DFT results

Al5RhZr in P4/mmm by LDA → cell volume V 114.7 Å³, number of formula units Z 1, volume per atom 16.38 Å³
W2Ti4CN in P-3m1 by PBE → cell volume V (Z = 1) 107.1 Å³
RhLi2Sb in F-43m by r²SCAN+rVV10 → cell volume V (Z = 4) 238.9 Å³
In2MgBa in Fm-3m by SevenNet-0 (machine-learned potential) → cell volume V (16 atoms) 491.9 Å³
Ga2ZnSiN4 in Pmn21 by r2SCAN → cell volume V (16 atoms) 173.4 Å³, volume per atom 10.84 Å³
KNi3TeO8 in R-3 by r²SCAN+U → cell volume V (hexagonal axes) 572.9 Å³, number of formula units Z 3
MgHgGePbP4 in I-4 by MACE-MPA-0 (machine-learned potential) → cell volume V (Z = 2) 402.0 Å³, volume per atom 25.13 Å³
AuHgSF in C2/c by r²SCAN+D4 → cell volume V 666.2 Å³, number of atoms in the cell 32
RuCS in Pmn21 by PET-MAD-S 1.6 (machine-learned potential) → cell volume V 70.89 Å³, number of atoms in the cell 6
Ti5Ge3 in P63/mcm by PET-OMAD-S (machine-learned potential) → cell volume V 250.5 Å³, number of formula units Z 2
SnZrSi6C4Ge4 in Amm2 by PBEsol → cell volume V (32 atoms) 515.3 Å³
TaZrHfTiSe8 in P2/m by rVV10 → cell volume V 291.6 Å³, number of atoms in the cell 12, volume per atom 24.30 Å³
Ti2NbAl5 in I4/mmm by PBEsol → cell volume V (16 atoms) 250.7 Å³
BaSb2 in P21/m by r2SCAN → cell volume V 217.3 Å³, number of atoms in the cell 6
In2HgSe4 in P-42m by r²SCAN+rVV10 → cell volume V (Z = 1) 200.2 Å³
NiAs-type BiNi in P63/mmc by LDA → cell volume V (Z = 2) 74.22 Å³